DFT results

## hexagonal MoN$_{2}$Ti (space group P$\bar{6}$m2)
PET-OMAD-S (machine-learned potential) results
cell volume: 44.57 Å³
number of atoms in the cell: 4
volume per atom: 11.14 Å³

## SbAsN2O2 (space group P1)
vdW-DF-cx results
cell volume (6 atoms): 99.62 Å³